Formula & Space group & System & Theory & Result \\
\hline
Sr4La2MgRu2O12 & P4/nmm & - & r2SCAN & distance to the convex hull 35 meV atom⁻¹; E_coh 5.73 eV per atom; N(EF) 0.14 per eV per atom; bare electronic specific heat coefficient γ 6.9 mJ/(mol K²); calculated density 6.07 g/cc \\
Ca2Pd2Ag & C2/c & - & r2SCAN & distance to the convex hull 13 meV atom⁻¹; E_coh 3.64 eV per atom; N(EF) 0.29 per eV per atom; bare electronic specific heat coefficient γ 3.40 mJ/(mol K²); calculated density 6.15 g/cc \\
Y5Sc3Sb8 & R-3m & - & r2SCAN+rVV10 & distance to the convex hull 14 meV atom⁻¹; E_coh 4.83 eV per atom; N(EF) 0.12 per eV per atom; bare electronic specific heat coefficient γ 4.5 mJ/(mol K²); calculated density 5.78 g/cc; E_form (SOC) -1.289 eV per atom \\
BaNb2N4 & Cc & - & r2SCAN & S_vib(50 K) 21.7 J/(mol K); S_vib(100 K) 54.6 J/(mol K); S_vib(200 K) 114.1 J/(mol K); S_vib(298 K) 161.7 J/(mol K); S_vib(600 K) 264.6 J/(mol K); S_vib(1000 K) 349.3 J/(mol K) \\
TaWTe4 & Cm & - & r2SCAN+rVV10 & distance to the convex hull 10 meV atom⁻¹; E_coh 4.72 eV per atom; N(EF) 0.38 per eV per atom; bare electronic specific heat coefficient γ 5.40 mJ/(mol K²); calculated density 9.27 g/cc; E_form (SOC) -0.256 eV per atom \\
Ce2YN3 & Immm & - & r2SCAN & distance to the convex hull 19 meV atom⁻¹; E_coh 6.17 eV per atom; N(EF) 0.74 per eV per atom; bare electronic specific heat coefficient γ 10.50 mJ/(mol K²); calculated density 7.20 g/cc \\
Ba3SrZn2 & P4mm & - & r2SCAN+rVV10 & distance to the convex hull 3 meV atom⁻¹; E_coh 2.13 eV per atom; N(EF) 0.89 per eV per atom; bare electronic specific heat coefficient γ 12.54 mJ/(mol K²); calculated density 4.25 g/cc \\
Pt5Pd2Zn & I4/mmm & -2.4% biaxial strain in the (100) plane & PBEsol+DMFT & electronic specific-heat coefficient γ 15.800 mJ/(mol K²) \\
CdAs2O6 & P-31m & - & PET-OMAD-S (machine-learned potential) & minimum optical phonon frequency ω_min at the Γ point (imaginary modes negative) 132.0 1/cm; orientation-averaged linear thermal expansion coefficient αL(300 K) 7.598 ppm/°C; macroscopic Grüneisen parameter at 300 K 1.089; Cp at 300 K 161.91 J/(mol K); entropy at 298.15 K 156.60 J/(mol K) \\
Fe2Rh3Pd3 & Pmmm & - & r2SCAN & distance to the convex hull 59 meV atom⁻¹; E_coh 4.83 eV per atom; N(EF) 0.77 per eV per atom; bare electronic specific heat coefficient γ 14.56 mJ/(mol K²); calculated density 11.01 g/cc \\
Sc4MgIr2Zn & R-3m & - & r2SCAN & distance to the convex hull 27 meV atom⁻¹; E_coh 4.89 eV per atom; N(EF) 0.60 per eV per atom; bare electronic specific heat coefficient γ 11.36 mJ/(mol K²); calculated density 7.57 g/cc; E_form (SOC) -0.695 eV per atom \\
CaNi2O4 & Cmcm & - & r2SCAN+U & distance to the convex hull 51 meV atom⁻¹; N(EF) 0.17 per eV per atom; bare electronic specific heat coefficient γ 2.87 mJ/(mol K²); calculated density 5.28 g/cc \\